Formula, Space group, Case, Theory, Remark, Result
Sr2Au4InSn3, No. 115, -, DFT (r2SCAN), -, ħω_p 5.13 eV; RMS Fermi velocity 7.92 ×10⁵ m/s; ρ0λ product 15.3 ×10⁻¹⁶ Ω m²; lowest plasma frequency ωp 4.32 eV; highest plasma frequency ωp in any direction 5.49 eV; electrical resistivity times electron mean free path (ρ·λ) for transport along the best axis 13.3 ×10⁻¹⁶ Ω m²
K2Pt(CN)4Br2, No. 14, -, DFT (r2SCAN), -, mean Bader basin volume V_Bader of K 21.2 Å³; mean Bader basin volume V_Bader of Pt 14.9 Å³; mean Bader basin volume V_Bader of C 10.6 Å³; mean Bader basin volume V_Bader of N 22.4 Å³; mean Bader basin volume V_Bader of Br 39.3 Å³
Nb14InSn, No. 65, -, DFT (r2SCAN), -, intensity reflection coefficient at 450 nm 53 %; intensity reflection coefficient at 550 nm 58 %; intensity reflection coefficient at 633 nm 65 %; intensity reflection coefficient at 650 nm 65 %
PdCu3Ga3, No. 176, -, DFT (r2SCAN), -, intensity reflection coefficient at 450 nm 61 %; intensity reflection coefficient at 550 nm 57 %; intensity reflection coefficient at 633 nm 55 %; intensity reflection coefficient at 650 nm 56 %
NaSn2S4, Fd-3m, -, r2SCAN+rVV10, -, majority-minus-minority spin polarisation of the current 0.00 %; rms Fermi velocity 3.93 10⁵ m/s; smallest principal plasma frequency 2.88 eV; resistivity–MFP product 24.2 10⁻¹⁶ Ω m²; ρ0λ along the optimal transport axis 24.2 10⁻¹⁶ Ω m²; resistivity–mean free path product along the least favorable axis 24.2 10⁻¹⁶ Ω m²
Ca2Pd3Si5, No. 72, -, DFT (r2SCAN), -, mean Bader basin volume V_Bader of Ca 13.0 Å³; mean Bader basin volume V_Bader of Pd 20.9 Å³; mean Bader basin volume V_Bader of Si 16.7 Å³
Ba2In2Ga, No. 12, -, DFT (r2SCAN), -, mean Bader basin volume V_Bader of Ba 32.6 Å³; mean Bader basin volume V_Bader of In 41.2 Å³; mean Bader basin volume V_Bader of Ga 32.0 Å³
Pb2IBrF2, No. 99, -, r2SCAN+rVV10 shifted to the HSE06 gap, -, direct absorption onset at α = 1 μm⁻¹ 3.64 eV; computed offset of the absorption onset above the band gap 0.65 eV; direct absorption onset at α = 10 μm⁻¹ 4.18 eV; direct absorption coefficient at 589 nm 0.00 per μm; limiting efficiency of a 0.5-micrometre-thick solar cell based on the direct absorption spectrum 0.8 %
ScAuOSe, No. 4, "Se_{Au}^0 (6-fold site), cell size N_atoms = 32", hybrid DFT (HSE06), "doubtful: the cell, or its vacuum, may be too small for this result", computed HOMO-LUMO gap 0.000 eV; M_tot per cell 0.000 μ_B; highest spin moment of any atom 0.000 μ_B
A15-type V3Ge, -, "Re_{V}, 1 out of 24", r2SCAN+SOC, -, electronic density of states near the Fermi level (within about 0.4 eV) 1.092 states/eV per atom
CoAl3, No. 63, -, DFT (r2SCAN), -, volume 13.6 Å³ per atom
LaPtGe2, No. 63, (110) slab, DFT (r2SCAN), -, WF 3.10 eV
TaSnSe2, No. 187, "under uniaxial strain of -2.25% in the [1-100] direction, other dimensions fixed", DFT (r2SCAN), -, min. optical phonon freq. at Γ (imag. as negative) 31.59 cm^-1
SnGeCO6, No. 149, -, revPBE0, -, min. optical phonon freq. at Γ (imag. as negative) -525.8 cm^-1
AgCoInF6, No. 163, -, r2SCAN+U, -, bulk modulus 51 GPa
NiCu2Zn6, P-3m1, -, DFT (r2SCAN), -, volume 12.7 Å³ per atom
Sc6SbAs2Se3, No. 12, -, DFT (r2SCAN), -, ε2 at 0.5 eV excluding the intraband (Drude) term 34; ε2 at 0.75 eV excluding the intraband (Drude) term 8.2; ε2 at 1 eV excluding the intraband (Drude) term 5.1; ε2 at 1.25 eV excluding the intraband (Drude) term 3.8; ε2 at 1.5 eV excluding the intraband (Drude) term 4.8; ε2 at 2 eV excluding the intraband (Drude) term 6.5
K2CrSb2S6, No. 12, -, r2SCAN+rVV10, -, density of states at the Fermi level with spin-orbit coupling 0.35 per eV per atom
KScP2O7, P21/c, -, r2SCAN shifted to the HSE06 gap, -, direct absorption onset at α = 1 μm⁻¹ 7.19 eV; computed offset of the absorption onset above the band gap 0.09 eV; direct absorption onset at α = 10 μm⁻¹ 7.38 eV; direct absorption coefficient at 589 nm 0.00 per μm; limiting efficiency of a 0.5-micrometre-thick solar cell based on the direct absorption spectrum 0.0 %
CaLaPdAu, No. 38, -, DFT (r2SCAN), -, "optical dielectric constant (real part, 633 nm) -0.35; imaginary part of the dielectric function at 633 nm 11"
CdGaSbS, No. 160, -, AFQMC on cohesion (with the RPA's size correction), -, auxiliary-field QMC cohesive energy E_coh 2.983 eV per atom; proportion of the cohesion energy arising from correlation effects 47 %
protactinium oxytribromide, No. 12, -, r2SCAN+rVV10, -, E_above_hull 0.0 meV atom⁻¹; cohesion energy 5.10 eV per atom; crystal density 5.62 g/cc; formation energy E_f calculated with spin–orbit coupling (SOC) -2.292 eV per atom
CaAg2F8, No. 124, -, DFT (r2SCAN), -, bulk modulus 27 GPa
Pb2ZrTiN4, No. 99, at the lattice parameters of Ba2ZrTiN4, hybrid DFT (HSE06), -, computed smallest direct gap 1.042 eV
In2GaAlTe4, No. 5, -, r2SCAN and r2SCAN+rVV10, -, static k value 23.6
CrMn2Ru, No. 225, -, DFT (r2SCAN), -, ħω_p 2.53 eV; RMS Fermi velocity 3.10 ×10⁵ m/s; ρ0λ product 26.0 ×10⁻¹⁶ Ω m²; transport spin polarisation 30 %
SrCa3Te4, No. 65, -, hybrid DFT (HSE06), -, computed band-gap energy 2.36 eV
Rb3SbF6, No. 146, "Hf_{Sb}, 1 out of 4", DFT (PBEsol), -, lattice parameter a 6.767 Å; c-axis length 15.88 Å; ⟨d⟩ from the doped site to its 6 NNs 2.009 Å; lattice volume change on a per-atom basis 0.594 %
Cu3GeSe3S, Cm, -, DFT (r2SCAN), -, average imaginary part of the interband relative permittivity (800–2500 nm) 5.8
CsNa2BN2, No. 139, -, PBEsol+D3(BJ), -, bulk modulus 52 GPa
Cmcm YGe(010) on P41212 SiO2(100), -, -, r2SCAN+rVV10 with HSE06 band edges, this method failed a lab check: a barrier's change between two metals on one substrate, Schottky barrier Φn 2.67 eV; Schottky barrier Φp 4.88 eV
"non-crystalline Si59N41 (at.%, 2.867 g/cm3)", -, -, r2SCAN+rVV10, a learned potential made the glass, harmonic lattice specific heat CV at 100 K 0.204 J/g·K; harmonic lattice specific heat CV at 150 K 0.365 J/g·K; harmonic lattice specific heat CV at 200 K 0.503 J/g·K; harmonic lattice specific heat CV at 250 K 0.616 J/g·K; harmonic lattice specific heat CV at 300 K 0.706 J/g·K; harmonic lattice specific heat CV at 400 K 0.835 J/g·K